First-principles data

Task: estimate the r2SCAN result for SnNiDy (P-62m).
Answer: D(EF) with spin-orbit interaction 0.35 per eV per atom

Q: What does r2SCAN give for Ga5PtZr (P4/mmm)?
A: The D(EF) with spin-orbit interaction is 0.37 per eV per atom.

Task: estimate the r2SCAN+rVV10 result for Ga2SrSb2 (R-3m).
Answer: D(EF) with spin-orbit interaction 0.017 per eV per atom

Q: What does r2SCAN give for Ti4SiBi2 (I4/mcm)?
A: The D(EF) with spin-orbit interaction is 0.91 per eV per atom.

Task: estimate the r2SCAN result for rock salt tin monophosphide.
Answer: D(EF) with spin-orbit interaction 0.31 per eV per atom

Q: What does r2SCAN give for AuCuZr (P-6m2)?
A: The D(EF) with spin-orbit interaction is 0.58 per eV per atom.

Task: estimate the r2SCAN result for Fe2NbHf (P4/mmm).
Answer: D(EF) with spin-orbit interaction 0.68 per eV per atom and spin-orbit-corrected cohesive energy E_coh 5.44 eV/atom

Task: estimate the r2SCAN result for Ir5La2P3 (Ibam).
Answer: D(EF) with spin-orbit interaction 0.58 per eV per atom and spin-orbit-corrected cohesive energy E_coh 5.97 eV/atom

Task: estimate the r2SCAN result for In2Mg2Ac (I4/mmm).
Answer: D(EF) with spin-orbit interaction 0.32 per eV per atom

Q: What does r2SCAN give for SnNiGe (F-43m)?
A: The D(EF) with spin-orbit interaction is 0.35 per eV per atom.

Task: estimate the r2SCAN result for La2Ru2Sn2C (C2/m).
Answer: D(EF) with spin-orbit interaction 0.54 per eV per atom

Task: estimate the r2SCAN+rVV10 result for HfPuRb2Te4 (P2/m).
Answer: D(EF) with spin-orbit interaction 0.46 per eV per atom

Task: estimate the r2SCAN result for BaCuAu (P-6m2).
Answer: D(EF) with spin-orbit interaction 0.35 per eV per atom

Task: estimate the r2SCAN result for Mg4AuBi (Pmc21).
Answer: D(EF) with spin-orbit interaction 0.22 per eV per atom

Task: estimate the r2SCAN result for Bi2SrF11 (Ibam).
Answer: D(EF) with spin-orbit interaction 0.24 per eV per atom

Q: What does r2SCAN give for HfTaCr4 (F-43m)?
A: The D(EF) with spin-orbit interaction is 0.53 per eV per atom and the spin-orbit-corrected cohesive energy E_coh is 4.52 eV/atom.